When Tl2SnF6 in P-3m1 is calculated with r2SCAN+rVV10, the net moment per formula unit is 0.00 μB.
When VO2 in I4/mmm is calculated with r2SCAN+U, the net moment per formula unit is 0.00 μB.
When Co7GeSi in P3m1 is calculated with r2SCAN+rVV10 (remark: another spin order may be lower), the net moment per formula unit is 10.70 μB.
We ran DFT (r2SCAN) on Pt2NiAl in P4/mmm and found that its net moment per formula unit is 0.85 μB.
When ThCr2Si2-type NpCo2Si2 is calculated with MVS (remark: not the ground state; doubtful), the net moment per formula unit is 1.56 μB.
We ran rVV10 on VMoSSe3 in P3m1 (remark: another spin order may be lower) and found that its net moment per formula unit is 0.94 μB.
When RhZn6 in C2/c is calculated with vdW-DF-cx, the net moment per formula unit is 0.00 μB.
When Sr12Pd7 in P-6 is calculated with DFT (r2SCAN), the net moment per formula unit is 0.00 μB.